Compound & Symmetry & Method & Result \\
\hline
Y8C3NSe3 & R-3m & DFT-r2SCAN & electric field gradient (EFG) Vzz at selenium nuclei -4.19 ×10²¹ V/m²; EFG asymmetry parameter η at the Se site 0.49 \\
CsCl-type PdIn & - & BEEF-vdW & P-wave velocity 3.61 km/s; vT 1.61 km/s; ΘD 202 K \\